Simulation summary

1. rhombohedral LiCa2Al3 intermetallic (#166): r2SCAN D_calc 2.13 g/cm3, decomposition energy ΔEd (compound minus competing phases) 6 meV/atom, cohesive energy of the solid 3.03 eV per atom, DOS at the Fermi level 0.54 per eV per atom
2. cubic ScOs2Sb (scandium osmium antimonide) (#225): r²SCAN+rVV10 D_calc 14.14 g/cm3, decomposition energy ΔEd (compound minus competing phases) 346 meV/atom, cohesive energy of the solid 6.27 eV per atom, DOS at the Fermi level 0.01 per eV per atom